compound & symmetry & system & theory & remark & result \\
\hline
MnAg8Cu2 & C2/m, no. 12 & - & hybrid DFT (HSE06) & doubtful: it includes the strain energy of another functional's geometry & heat of formation 0.03 eV per atom \\
AgAlTe2 & I-42d, no. 122 & under biaxial strain of +1.6% in the (110) plane, other dimensions fixed & DFT (PBEsol) & without LO-TO splitting & highest optical phonon frequency at Γ 300 1/cm \\
Fm-3m CdF2(110) on Pm-3m Ca3BiN(110) & - & - & r2SCAN+rVV10 & - & work of interfacial separation 2.54 J m-2; minimum distance across the interface d_min 2.21 Å \\
Ca5C2Se & Cm, no. 8 & - & DFT (r2SCAN) & - & G-modulus 13.8 GPa; E 35.6 GPa; Poisson's coefficient ν 0.29; mass per unit volume 2.16 g cm⁻³; bulk modulus −V(∂P/∂V) 28.0 GPa; AU 0.81 \\
MgPd6In & P-6m2 & - & DFT (r2SCAN) & - & bare conduction-electron plasma energy Ep 4.21 eV; minimum Drude plasma frequency over polarization directions 4.16 eV; plasmonic FOM (−Re ε/Im ε) at 633 nm 0.40; αs (opaque sample) 36 %; visible light transmission (VLT) through a 10 nm film 25 %; hyperbolic bandwidth 0.00 eV \\
GaN–amorphous Zn0.7Al0.3O1.15 interface & - & - & dielectric-dependent PBE0 & a learned potential made the glass & calculated insulator bandgap Eg 4.452 eV \\
Ba3PoSe2 & P-3m1, no. 164 & - & r2SCAN+rVV10 & - & ΔE_hull 18 meV/atom; cohesive energy Ec 4.62 eV per atom; mass per unit volume 5.52 g cm⁻³; SOC-corrected formation energy -2.167 eV per atom \\
Sc2Cu5Al5 & Pmmm, no. 47 & - & DFT (r2SCAN) & - & color coordinate L* 77; CIE a* 1; CIELAB b* (+ yellow, − blue) 0.00; C* (CIELAB color) 1 \\